{"compound": "NaLuP2S6", "space_group": "P-1, No. 2", "method": "r2SCAN meta-GGA", "mean vibrational wavenumber of the Na sublattice [1/cm]": 113, "mean vibrational wavenumber of the Lu sublattice [1/cm]": 91, "mean vibrational wavenumber of the P sublattice [1/cm]": 418, "mean vibrational wavenumber of the S sublattice [1/cm]": 244}
{"compound": "Er4YAl15", "space_group": "R-3m, No. 166", "method": "r2SCAN meta-GGA", "mean vibrational wavenumber of the Er sublattice [1/cm]": 125, "mean vibrational wavenumber of the Y sublattice [1/cm]": 168, "mean vibrational wavenumber of the Al sublattice [1/cm]": 239}
{"compound": "ZnMnS2", "space_group": "P3m1, No. 156", "method": "r2SCAN meta-GGA", "mean vibrational wavenumber of the Zn sublattice [1/cm]": 144, "mean vibrational wavenumber of the Mn sublattice [1/cm]": 167, "mean vibrational wavenumber of the S sublattice [1/cm]": 259}
{"compound": "Be2TeSe", "space_group": "I-42d, No. 122", "method": "r2SCAN meta-GGA", "mean vibrational wavenumber of the Be sublattice [1/cm]": 454, "mean vibrational wavenumber of the Te sublattice [1/cm]": 126, "mean vibrational wavenumber of the Se sublattice [1/cm]": 164}
{"compound": "Ba3Cu2O4F2", "space_group": "I4/mmm, No. 139", "method": "r2SCAN meta-GGA", "centroid of the phonon DOS [1/cm]": 223, "θD (from mean phonon frequency) [K]": 427, "max. phononic bandgap width [1/cm]": 0, "zero-point energy (ZPE) [meV atom⁻¹]": 41.4, "mass-specific isochoric heat capacity at 298 K [J/g·K]": 0.382}
{"compound": "PtTe2S6", "space_group": "C2/m, No. 12", "method": "r2SCAN+rVV10", "mean vibrational wavenumber of the Pt sublattice [1/cm]": 152, "mean vibrational wavenumber of the Te sublattice [1/cm]": 117, "mean vibrational wavenumber of the S sublattice [1/cm]": 242}
{"compound": "MgRuO4", "space_group": "Pnc2", "method": "r2SCAN meta-GGA", "mean vibrational wavenumber of the Mg sublattice [1/cm]": 308, "mean vibrational wavenumber of the Ru sublattice [1/cm]": 247, "mean vibrational wavenumber of the O sublattice [1/cm]": 434}